Computed values

According to r²SCAN, Na₂SrCdSb₂ (#26) has a cell volume (12 atoms) of 354.8 Å³.
At the rev-vdW-DF2 level, pilsenite (Bi4Te3) (R-3m) shows a cell volume (hexagonal axes) of 730.8 Å³, a number of formula units Z of 3 and a volume per atom of 34.80 Å³.